First-principles data

Sc₂Ag₅F₁₂ (space group C2/m, no. 12) / DFT (r2SCAN) (remark: elastically unstable) / elastic stiffness constant C11 92.1 GPa / elastic stiffness constant C12 49.7 GPa / elastic stiffness constant C13 50.6 GPa / elastic stiffness constant C22 88.9 GPa / elastic stiffness constant C23 26.9 GPa / elastic stiffness constant C33 101 GPa
molybdenite (MoS₂) (space group P6₃/mmc, no. 194), defect pair of titanium at the molybdenum position and selenium at the sulfur position / DFT (r2SCAN) / acceptor ionization energy (0/−1) 0.07 eV / ε(−1/−2) − Ev 0.42 eV
Tl2Pb3UTe6 (space group C2/m) / r2SCAN+rVV10 / energy above the hull (EAH) 17 meV/atom / cohesion energy 3.50 eV/atom / ρ_calc 8.04 g/cc / formation enthalpy with spin-orbit coupling -0.514 eV/atom
Hf₃Ba₄O₁₀ (space group I4/mmm, no. 139) / DFT (r2SCAN) / high-frequency relative permittivity 4.21 / ε_ion 27.4 / real part of the refractive index 2.05 / double refraction 0.007 / below-bandgap Fresnel reflectance 0.119 / electronic polarizability volume 32.4 Å³ per formula unit